DFT results

We ran rVV10 on PtSn2S3Se3 (space group Cm) ((001) biaxial strain, ε = +2%) and found that its E_strain is 6.873 meV atom⁻¹ and its average in-plane stress (σxx + σyy)/2 (tensile > 0) is 2.270 GPa.

When RbK5P2 (space group P3m1) (-1.5% biaxial strain in the (0001) plane) is calculated with DFT-LDA, the E_strain is 2.272 meV atom⁻¹ and the average in-plane stress (σxx + σyy)/2 (tensile > 0) is -0.731 GPa.

We ran r2SCAN+SOC on IrSbP (space group P21/c) ((001) biaxial strain, ε = +1.5%) and found that its E_strain is 9.621 meV atom⁻¹ and its average in-plane stress (σxx + σyy)/2 (tensile > 0) is 5.354 GPa.

We ran LAK on zinc telluride (ZnTe) (space group P6422) (under uniaxial strain of +1.5% in the [0001] direction) and found that its E_strain is 1.405 meV atom⁻¹ and its uniaxial stress (+ tensile, − compressive) is 1.108 GPa.

When Mg2V3O8 (space group C2/m) (+3% biaxial strain in the (001) plane) is calculated with MACE-MPA-0 (machine-learned potential), the E_strain is 7.102 meV atom⁻¹ and the average in-plane stress (σxx + σyy)/2 (tensile > 0) is 3.474 GPa.

We ran MEAM (force field) on bcc niobium (under uniaxial strain of -1.5% in the [001] direction) and found that its E_strain is 1.847 meV atom⁻¹ and its uniaxial stress (+ tensile, − compressive) is -2.177 GPa.

When SnCa3Sr3S8 (space group R-3m) (uniaxial ε_[11-20] = +3%, ε⊥ = 0) is calculated with r2SCAN+D3(BJ)-ATM, the E_strain is 6.389 meV atom⁻¹ and the uniaxial stress (+ tensile, − compressive) is 2.554 GPa.

We ran DFT-LDA on Ga3NAs2 (space group I-4m2) ((001) biaxial strain, ε = +1.5%) and found that its E_strain is 3.718 meV atom⁻¹ and its average in-plane stress (σxx + σyy)/2 (tensile > 0) is 2.187 GPa.

We ran PET-OMat-S (machine-learned potential) on MAX-phase AlTi2N (under uniaxial strain of +1.6% in the [0001] direction) and found that its E_strain is 2.617 meV atom⁻¹ and its uniaxial stress (+ tensile, − compressive) is 3.828 GPa.

We ran PET-MAD-S 1.6 (machine-learned potential) on Al3Cu3Ru (space group R3m) (uniaxial ε_[11-20] = +2%, ε⊥ = 0) and found that its E_strain is 2.887 meV atom⁻¹ and its uniaxial stress (+ tensile, − compressive) is 3.394 GPa.

When ZrIrGa5 (space group P4/mmm) (+2% biaxial strain in the (001) plane) is calculated with DFT (PBEsol) (remark: doubtful), the E_strain is 6.765 meV atom⁻¹.

When beta-mercury sulfide (under uniaxial strain of +1.2% in the [110] direction) is calculated with r2SCAN meta-GGA, the E_strain is 0.445 meV atom⁻¹ and the uniaxial stress (+ tensile, − compressive) is 0.489 GPa.

We ran r2SCAN meta-GGA on AlInSc2N4 (space group Pm) ((010) biaxial strain, ε = +1%) and found that its E_strain is 1.727 meV atom⁻¹ and its average in-plane stress (σxx + σyy)/2 (tensile > 0) is 2.248 GPa.

We ran EAM (force field) on CuCo3Ti4 (space group Pmmm) ([100]–[010] shear strain: +3%) and found that its E_strain is 3.482 meV atom⁻¹ and its tangential stress is 2.601 GPa.

When SnAuLa (space group P63mc) (under biaxial strain of +2% in the (0001) plane, other dimensions fixed) is calculated with DFT (PBEsol), the E_strain is 12.91 meV atom⁻¹ and the average in-plane stress (σxx + σyy)/2 (tensile > 0) is 3.864 GPa.

When Ga2GeTe (space group I-42d) (+3% biaxial strain in the (001) plane) is calculated with PET-OMat-S (machine-learned potential), the E_strain is 10.23 meV atom⁻¹ and the average in-plane stress (σxx + σyy)/2 (tensile > 0) is 1.914 GPa.